chalcopyrite CuBSe$_2$ (space group I$\bar{4}$2d), substitutional magnesium on the copper site by r2SCAN with HSE06 band edges -> number of unpaired electrons in the +1 charge state 0.00, number of unpaired electrons in the 0 charge state 1
BaPd(PO4)2 (space group C2/m), F on O's site, site 4i at 0.32 0 0.88 by r2SCAN with HSE06 band edges (remark: further charges may be stable) -> number of unpaired electrons in the +1 charge state 0.00, number of unpaired electrons in the 0 charge state 1
In2TeO6 (space group P321), N on O's site, site 6g at 0.09 0.21 0.22 by r2SCAN with HSE06 band edges -> number of unpaired electrons in the +3 charge state 0.00, number of unpaired electrons in the +2 charge state 1, number of unpaired electrons in the +1 charge state 0.00, number of unpaired electrons in the 0 charge state 1, number of unpaired electrons in the -1 charge state 0.00
orthorhombic ordered Cd$_{0.25}$Zn$_{0.75}$O (space group Pmn2$_1$), vacancy on the zinc sublattice, Wyckoff position 4b at (0.25, 0.34, 0.5) by r2SCAN with HSE06 band edges -> number of unpaired electrons in the +2 charge state 0.00, number of unpaired electrons in the -1 charge state 1, number of unpaired electrons in the -2 charge state 0.00
tetragonal Al$_2$MoO$_6$ (space group P4$_2$/mnm), vacancy on the molybdenum sublattice by r2SCAN with HSE06 band edges -> number of unpaired electrons in the +1 charge state 3, number of unpaired electrons in the 0 charge state 0.00, number of unpaired electrons in the -1 charge state 1, number of unpaired electrons in the -2 charge state 0.00
Cs2Te2 (space group Pbam), Se on Te's site by r2SCAN+rVV10 with HSE06 band edges -> number of unpaired electrons in the 0 charge state 0.00, number of unpaired electrons in the -1 charge state 1, number of unpaired electrons in the -2 charge state 0.00
monoclinic Zr$_5$Ti$_7$O$_{24}$ (space group Pc), substitutional niobium on the zirconium site, Wyckoff position 2a (0, 0.08, 0) by r2SCAN with HSE06 band edges -> number of unpaired electrons in the +1 charge state 0.00, number of unpaired electrons in the 0 charge state 1
orthorhombic BaMgO$_2$ (space group Cmcm), substitutional potassium on the barium site by r2SCAN with HSE06 band edges (remark: further charges may be stable) -> number of unpaired electrons in the 0 charge state 1, number of unpaired electrons in the -1 charge state 0.00